[r²SCAN+rVV10] TlSbTeSe (R3m): electric field gradient (EFG) V_zz at thallium nuclei = -5.76 ×10²¹ V/m², quadrupole asymmetry parameter for thallium = 0.00, electric field gradient (EFG) V_zz at antimony nuclei = -1.01 ×10²¹ V/m², quadrupole asymmetry parameter for antimony = 0.00, Sb quadrupolar coupling constant C_Q (absolute value) = 13.2 MHz, Sb NQR frequency ν_NQR (highest line) = 3.97 MHz
[r2SCAN] Li₃Au₃Zn₂ (Immm, #71): electric field gradient (EFG) V_zz at zinc nuclei = -1.51 ×10²¹ V/m², quadrupole asymmetry parameter for zinc = 0.82, Zn quadrupolar coupling constant C_Q (absolute value) = 4.45 MHz, Zn NQR frequency ν_NQR (highest line) = 1.21 MHz
[r2SCAN] Cu2AgAu6 (C2/m): electric field gradient (EFG) V_zz at copper nuclei = 0.37 ×10²¹ V/m², quadrupole asymmetry parameter for copper = 0.39, Cu quadrupolar coupling constant C_Q (absolute value) = 1.97 MHz, Cu NQR frequency ν_NQR (highest line) = 1.01 MHz, electric field gradient (EFG) V_zz at silver nuclei = -3.60 ×10²¹ V/m², quadrupole asymmetry parameter for silver = 0.18
[r2SCAN] Y₂NiAuAl₆ (P4mm, #99): electric field gradient (EFG) V_zz at nickel nuclei = 1.25 ×10²¹ V/m², quadrupole asymmetry parameter for nickel = 0.00, Ni quadrupolar coupling constant C_Q (absolute value) = 4.88 MHz, Ni NQR frequency ν_NQR (highest line) = 2.44 MHz
[r2SCAN] Hf₂W₄Al₃C₃ (C2/c, #15): electric field gradient (EFG) V_zz at hafnium nuclei = 5.88 ×10²¹ V/m², quadrupole asymmetry parameter for hafnium = 0.71, Hf quadrupolar coupling constant C_Q (absolute value) = 479 MHz, Hf NQR frequency ν_NQR (highest line) = 97.3 MHz
[r²SCAN+rVV10] Ca₂YHfSb₄ (P2/m, #10): electric field gradient (EFG) V_zz at yttrium nuclei = -1.16 ×10²¹ V/m², quadrupole asymmetry parameter for yttrium = 0.81, electric field gradient (EFG) V_zz at hafnium nuclei = -3.91 ×10²¹ V/m², quadrupole asymmetry parameter for hafnium = 0.68, Hf quadrupolar coupling constant C_Q (absolute value) = 319 MHz, Hf NQR frequency ν_NQR (highest line) = 65.0 MHz
[r2SCAN] BaRh₆Ga₁₂ (R3̄m, #166): electric field gradient (EFG) V_zz at barium nuclei = 2.29 ×10²¹ V/m², quadrupole asymmetry parameter for barium = 0.00, Ba quadrupolar coupling constant C_Q (absolute value) = 13.1 MHz, Ba NQR frequency ν_NQR (highest line) = 6.53 MHz, electric field gradient (EFG) V_zz at rhodium nuclei = -2.51 ×10²¹ V/m², quadrupole asymmetry parameter for rhodium = 0.67
[r²SCAN+rVV10] C₄H₁₂BN (P1̄, #2): electric field gradient (EFG) V_zz at boron nuclei = 1.69 ×10²¹ V/m², quadrupole asymmetry parameter for boron = 0.28, B quadrupolar coupling constant C_Q (absolute value) = 1.66 MHz, B NQR frequency ν_NQR (highest line) = 0.842 MHz, electric field gradient (EFG) V_zz at nitrogen nuclei = -4.01 ×10²¹ V/m², quadrupole asymmetry parameter for nitrogen = 0.52
[r²SCAN+rVV10] CsRhIrSb₂ (I4̄m2, #119): electric field gradient (EFG) V_zz at cesium nuclei = -7.76 ×10²¹ V/m², quadrupole asymmetry parameter for cesium = 0.00, Cs quadrupolar coupling constant C_Q (absolute value) = 0.643 MHz, Cs NQR frequency ν_NQR (highest line) = 0.138 MHz, electric field gradient (EFG) V_zz at rhodium nuclei = 3.35 ×10²¹ V/m², quadrupole asymmetry parameter for rhodium = 0.00
[r²SCAN+rVV10] LiTlZnCl₄ (P2₁/m, #11): electric field gradient (EFG) V_zz at zinc nuclei = 2.89 ×10²¹ V/m², quadrupole asymmetry parameter for zinc = 0.75, Zn quadrupolar coupling constant C_Q (absolute value) = 8.54 MHz, Zn NQR frequency ν_NQR (highest line) = 2.35 MHz
[r2SCAN] Ca₂Mg₃Au₂ (C2/m, #12): electric field gradient (EFG) V_zz at calcium nuclei = -1.78 ×10²¹ V/m², quadrupole asymmetry parameter for calcium = 0.70, Ca quadrupolar coupling constant C_Q (absolute value) = 1.76 MHz, Ca NQR frequency ν_NQR (highest line) = 0.357 MHz
[r²SCAN+rVV10] TlTaSBr₄ (C2, #5): electric field gradient (EFG) V_zz at thallium nuclei = 3.62 ×10²¹ V/m², quadrupole asymmetry parameter for thallium = 0.45, electric field gradient (EFG) V_zz at tantalum nuclei = 1.94 ×10²¹ V/m², quadrupole asymmetry parameter for tantalum = 0.01, Ta quadrupolar coupling constant C_Q (absolute value) = 149 MHz, Ta NQR frequency ν_NQR (highest line) = 31.9 MHz